Compound  Symmetry  System  observed  Functional  Remark  Result
ThP2S6  P4_2/m  -  -  r2SCAN+rVV10  -  rms displacement of Th along c at 298 K 0.091 Å; rms displacement of Th perpendicular to c at 298 K 0.121 Å; rms displacement of P along c at 298 K 0.101 Å; rms displacement of P perpendicular to c at 298 K 0.125 Å; rms displacement of S along c at 298 K 0.129 Å; rms displacement of S perpendicular to c at 298 K 0.147 Å
FeOCl-type ZrNI  -  carriers: electrons  -  a model fitted to full electron-phonon transport (PBEsol, on bands fitted to HSE06's)  -  peak thermoelectric power factor for electron doping 7 μW/(cm K²)
Mn4Si4O13  P1  -  -  r2SCAN+U  -  average atomic basin volume of manganese from Bader analysis 10.2 Å³; average atomic basin volume of silicon from Bader analysis 2.8 Å³; average atomic basin volume of oxygen from Bader analysis 15.7 Å³
V2RhIr5  Amm2  -  -  DFT-r2SCAN  -  density of states at the Fermi level 0.38 per eV per atom
Ba2As7I  P2_13  -  -  DFT-r2SCAN  -  magnetic moment per atom 0.00 μB per atom
LaTaNbRu2  I-4m2  -  -  DFT-r2SCAN  -  Vzz(Ru) -9.71 ×10²¹ V/m²; EFG asymmetry parameter η at the Ru site 0.09; magnitude of e²qQ/h at the Ru site 108 MHz; highest-frequency Ru NQR line 32.4 MHz
BaNb7O9 (001)/FePd (001) interface  -  -  -  r2SCAN+rVV10  -  work of separation per unit area 2.18 J/m²; minimum interfacial distance 1.98 Å; contact potential -1.25 eV
TiOF2  C222_1  -  -  r2SCAN+rVV10 and r2SCAN  -  wavenumber of the most intense infrared band 549 cm^-1; absolute infrared intensity of the most intense band 1291 km/mol; total infrared absorption intensity 5339 km/mol; max. polar LO freq. 1032 cm^-1
Cu (100)/HfGeO4 (001)  -  -  -  r2SCAN+rVV10 with HSE06 band edges  this method failed a lab check: a barrier's change between two metals on one substrate  n-type Schottky barrier height 1.46 eV; p-type Schottky barrier height 4.78 eV
LuSc2S4  C2/m  -  -  SevenNet-l3i5 (machine-learned potential)  -  atomic volume 21.3 Å3/atom
C4H5ON2Br  P-1  -  -  r2SCAN+rVV10  -  electron occupation of the 2p subshell per carbon atom 2.5; DOS-weighted average of E − E_VBM over occupied C 2p states -5.36 eV; electron occupation of the 1s subshell per hydrogen atom 0.6; DOS-weighted average of E − E_VBM over occupied H 1s states -6.07 eV; electron occupation of the 2p subshell per oxygen atom 4.0; DOS-weighted average of E − E_VBM over occupied O 2p states -5.66 eV
hexagonal La2O3  P-3m1  Sr-vacancy pair (Sr_La–V_La)  -  DFT-HSE06  -  Eb (Sr_La′ + V_La′′′ -> (Sr_La–V_La)′′′′, positive if bound) -0.32 eV
BiSbTe3  R-3m  statistically disordered mixed crystal  -  r2SCAN+rVV10  -  mean nearest-neighbour Bi–Te distance 3.15 Å; mean nearest-neighbour Sb–Te distance 3.10 Å
LiNbO3-type MgSnO3  -  -  MgSnO3 (phase not stated): optical gap 3.38 eV (film, direct allowed, spray-deposited from 1:1 Mg:Sn solution, annealed at 500 C, Tauc plot)  DFT-HSE06  -  theoretical band gap 4.23 eV
BaLaAuSeS2  Cmcm  F substitutional on S, in the growth that favours it most  -  r2SCAN+rVV10 with HSE06 band edges  further charges may be stable  defect formation energy E^f for a mid-gap Fermi level 2.04 eV
LiFeO3  P1  -  -  r2SCAN+rVV10  not the ground state  theoretical widest band gap in the vicinity of the Fermi level 0.988 eV; theoretical energy gap between occupied and unoccupied states 0.988 eV
SrO2  Cmcm  +2% biaxial strain in the (001) plane, other dimensions held  -  HSE06+BSE  -  exciton binding energy (lowest direct state) 2.762 eV
Cu2Ga2SeS3  C2  (20-1) surface, terminated by S over Ga and, on the other side, terminated by Cu over S  -  DFT-r2SCAN  -  surface energy averaged over both terminations 0.54 J/m²; mean direction-averaged surface stress (tensile positive) -0.2 N/m
Ni7Sc2O10  P-1  ion: Cu, by: interstitial, directions: 1  -  a search for hops corrected in HSE06 (with a learned potential, which alone relaxed some or all structures)  -  copper interstitial migration energy along the most favorable pathway (HSE06) 4.17 eV
EuCoTeO6  P-31c  -  -  r2SCAN+U  -  magnitude of the spin contribution to the europium magnetic moment in the presence of SOC 5.97 μ_B
SrNi4C2  Cmmm  -  -  DFT-r2SCAN  -  R at λ = 450 nm 49 %; R at λ = 550 nm 45 %; R at λ = 633 nm 45 %; R at λ = 650 nm 46 %
Ca3Cu3Si  C2/m  -  -  DFT-r2SCAN  -  worst-axis ρ0λ 40.9 ×10⁻¹⁶ Ω m²
La3CuGeSe7  P6_3  -  a = 10.62 Å (hexagonal)  r2SCANh  -  cell parameter a 10.772 Å; c-axis lattice parameter 6.180 Å
Cr3TaSe8  P6_3/mmc  -  -  DFT-r2SCAN  -  E_form -0.66 eV/atom
orthorhombic perovskite BaHfS3  -  -  -  DFT-r2SCAN  -  Froehlich coupling parameter of the electron polaron 1.82; Eb (electron polaron) 59 meV; electron-polaron mass m_pol 0.86 m_0; Fröhlich polaron coupling constant for holes 1.93; binding energy E_pol of a hole polaron 64 meV; polaron effective mass mp* (holes) 1.0 m_0
Y3RhPd2In2Sn  Cm  -  -  MGGAC  -  electronic DOS in a window of about ±0.4 eV centered on the Fermi energy 0.611 states/eV per atom
Y5Tl2Al2  Cmce  -  -  DFT-r2SCAN  -  theoretical band gap 0.00 eV
NaLaCu2F8  I422  -  -  r2SCAN+U  -  theoretical Eg^dir 3.76 eV
ZnTe (110)/CuInSe2 (110) interface  -  -  -  r2SCAN+rVV10 with HSE06 band edges  -  valence band offset (ZnTe relative to CuInSe2) 0.07 eV
Zn2AlPN4  I-4  -  -  DFT-PBEsol  -  softest optical mode frequency at q = 0 (negative if unstable) 175.1 cm^-1; mean electronic dielectric constant ε∞ 5.225; direction-averaged n(0) 2.286; birefringence Δn (ne − no) -0.039
Sr4O3  C2/m  -  -  DFT-r2SCAN  -  density 4.31 g cm⁻³; E_compound − E_competing phases 41 meV per atom; cohesive energy 4.75 eV/atom; DOS at the Fermi level 0.07 per eV per atom
Be2Cd2S3Te  R3m  -  -  DFT-r2SCAN  without LO-TO splitting  highest Γ-point phonon frequency 600 cm^-1